crystal & symmetry & case & method & remark & result \\
\hline
Sr$_6$Si$_5$N$_2$ & Pmmn & - & r2SCAN & - & number of electrons in occupied 3p states per Si atom 3.3; band center ε_3p − E$_F$ of occupied Si states -2.59 eV; number of electrons in occupied 2p states per N atom 4.6; band center ε_2p − E$_F$ of occupied N states -3.35 eV \\
PtGeS$_3$ & C2/m & - & r2SCAN+SOC & - & undoped electrical conductivity over relaxation time along the best-conducting direction at 900 K 0.0021 ×10¹⁸ per Ω m s; undoped conductivity-to-relaxation-time ratio in the second most conductive principal direction at 900 K 0.0015 ×10¹⁸ per Ω m s \\
RbGe2Br5 & Cmcm & - & r2SCAN+rVV10 & - & E above hull 29 meV atom⁻¹; E$_{coh}$ 2.98 eV atom⁻¹; theoretical density 4.19 g/cm^3 \\
SrMg$_2$PtZn & I4mm & - & r2SCAN & - & strontium electric field gradient (V$_{zz}$) 4.85 ×10²¹ V/m²; electric field gradient asymmetry η at the strontium nucleus 0.00; absolute value of the nuclear quadrupole coupling constant of strontium 35.8 MHz; highest Sr NQR frequency 5.96 MHz; magnesium electric field gradient (V$_{zz}$) -1.08 ×10²¹ V/m²; electric field gradient asymmetry η at the magnesium nucleus 0.67 \\
TiO2 & - & Al migration by the vacancy mechanism, anatase, on Ti's site, paired with a vacancy of Ti, charge -5 & HSE06 & The guest and the vacancy have formal charges of one sign, so they may repel, and be kept together only by the definition; this method missed its lab check & migration barrier in the (1 0 $\bar{1}$) plane 2.26 eV \\
SrB$_4$O$_6$F$_2$ & P$\bar{1}$ & free carriers (electrons) & r2SCAN+SOC & - & thermoelectric power at 300 K and a carrier density of 1e+18 cm⁻³ -438 uV/K; thermoelectric power at 300 K and a carrier density of 1e+19 cm⁻³ -245 uV/K; thermoelectric power at 300 K and a carrier density of 1e+20 cm⁻³ -86 uV/K \\
NbSe$_5$ & Cmcm & two-dimensional (2D) nanosheet, 2-layer & r2SCAN+D3(BJ) & - & cleavage energy E$_{cl}$ 0.33 J/m2 \\
Sr$_2$InNbO$_6$ & P2$_1$/c & V$_{In}$ defect & HSE06 & - & transition level (3+/+) below E$_c$ 3.93 eV \\
La$_2$Rh$_2$Cd & P4/mbm & - & r2SCAN & - & first-neighbor distance r(La–Rh) 2.88 Å; first-neighbor distance r(Rh–Cd) 2.99 Å \\
GaAl$_3$P$_2$As$_2$ & Cmm2 & - & r2SCAN & - & energy difference ΔE with respect to the Amm2 ordered configuration 0.358 meV atom⁻¹ \\
Sc$_2$Ru$_3$Ga$_3$ & Pmmm & - & r2SCAN & - & reflectance trough wavelength 510 nm; reflectivity at the dip 45 % \\
Cs3AsO4 & P63 & - & GAM & - & electron effective mass 0.63 m₀ \\
brannerite-type MgV$_2$O$_6$ & - & - & r2SCAN+U & - & shear modulus of elasticity 40 GPa; Young's modulus 97 GPa \\
Mg2Pd8As & P4/mmm & - & r2SCAN & - & K$_0$ 146 GPa \\
TiNb2Ge2 & P4/mbm & - & r2SCAN & - & number of electrons in occupied 4p states per Ge atom 2.9; band center ε_4p − E$_F$ of occupied Ge states -3.98 eV \\
LiMnSnS$_4$ & Imma & - & r2SCAN & - & normalized first moment of the occupied S 3p projected density of states about the VBM -2.86 eV \\
HgZn$_3$Te$_4$ & Pmn2$_1$ & H$_{i}$ defect & HSE06 & - & transition level (+/−) above E$_v$ 0.96 eV; transition level (+/−) below E$_c$ 0.69 eV \\
RbTaF$_6$ & Fm$\bar{3}$m & - & PBEsol & - & average high-frequency dielectric constant 1.722; mean long-wavelength refractive index 1.312; birefringence Δn (n$_e$ − n$_o$) 0.000; lowest zone-centre optic mode frequency (negative when imaginary) 19.94 cm-1 \\
GaAl3As4 & P-43m & - & r2SCAN & - & electron Fröhlich coupling constant 0.146; electron polaron binding energy 6.4 meV; polaron effective mass m*$_p$ (electron) 0.16 m₀; Frohlich coupling strength for holes 0.271; binding energy E$_{pol}$ of a hole polaron 12 meV; polaronic hole mass 0.55 m₀ \\
GdCo9Si2 & I41/amd & - & r2SCAN & - & density of electronic states at ε$_F$ 0.71 per eV per atom \\
GaAl7O12 & R-3 & Al vacancy, site 18f at 0.0 0.5 0.15 & HSE06 & - & E$_{ZPL}$ (electron capture, initial charge -2) 5.05 eV; E$_{rel}$ (e⁻ capture at q = -2) 1.48 eV; average phonon energy ⟨ħω⟩ for electron trapping at a defect of charge -2 80 meV; Huang–Rhys factor (lower bound) for electron capture in the -2 charge state 18.6; classical nonradiative multiphonon (NMP) barrier for electron capture in charge state -2 2.14 eV; emission maximum assuming radiative electron capture by a center of charge -2 3.57 eV \\
AuIn$_2$ & Pnma & +1.6% biaxial strain in (100), no Poisson relaxation & AM05 & - & electronic DOS in a window of about ±0.4 eV centered on the Fermi energy 0.406 states/eV per atom \\
LiTi2Ir3 & P4/mmm & - & PBEsol & - & lowest zone-centre optic mode frequency (negative when imaginary) 98.76 cm-1 \\
Al(TeO3)F & P21/c & at 600 K & r2SCAN & - & κ$_L$ ∥ a (within one 100 nm grain) 3.3 W m⁻¹ K⁻¹; κ$_L$ along b in a single 100 nm grain 3.5 W m⁻¹ K⁻¹; lattice thermal conductivity along the c axis within a single 100 nm grain 3.5 W m⁻¹ K⁻¹ \\
InAs$_{1-x}$P$_x$ (x = 0.9375)/In$_x$Ga$_{1-x}$As (x = 0.5) interface, (001) orientation, at the in-plane lattice constant of InAs$_{0.0625}$P$_{0.9375}$ & - & - & HSE06+SOC & - & conduction band step from InAs$_{0.0625}$P$_{0.9375}$ to In$_{0.5}$Ga$_{0.5}$As -0.269 eV; valence band step from In$_{0.5}$Ga$_{0.5}$As to InAs$_{0.0625}$P$_{0.9375}$ -0.408 eV; calculated bandgap of InAs$_{0.0625}$P$_{0.9375}$ 1.305 eV; calculated bandgap of In$_{0.5}$Ga$_{0.5}$As 0.628 eV \\
WO$_2$ & Fm$\bar{3}$m & - & LDA & - & lowest zone-centre optic mode frequency (negative when imaginary) 116.7 cm-1 \\
Ti$_3$Mn & Immm & at a pressure of 4.5 GPa & r2SCAN & without LO-TO splitting & ω$_{max}$(Γ) 295 cm-1 \\
BaSrScSbO$_6$ & F$\bar{4}$3m & - & vdW-DF3-opt1 & doubtful: the cell and its end members may not have kept one structure & excess enthalpy over a mechanical mixture of Fm$\bar{3}$m Ba$_2$ScSbO$_6$ and Fm$\bar{3}$m Sr$_2$ScSbO$_6$ 5.250 meV atom⁻¹ \\
ScPd$_4$Cu & Cmmm & - & r2SCAN & - & formation energy from the elements -0.56 eV atom⁻¹ \\
Sb$_3$Cl$_{14}$Br & I4/m & - & r2SCAN+rVV10 & doubtful & hole conductivity effective mass (directional harmonic mean) 6.095 m₀ \\
BaCaGa4O8 & Imm2 & Co on Ga's site & r2SCAN with HSE06 band edges & further charges may be stable & double donor level (2+/+) below E$_c$ 4.73 eV; donor level (+/0) above E$_v$ 1.89 eV; donor ionization energy (+/0) 3.03 eV; acceptor ionization energy (0/−) 3.44 eV; acceptor level (0/−) below E$_c$ 1.49 eV \\
K$_3$Bi$_5$Cu$_2$S$_{10}$ & Pnnm & - & r2SCAN+rVV10 & - & formation energy from the elements -0.71 eV atom⁻¹ \\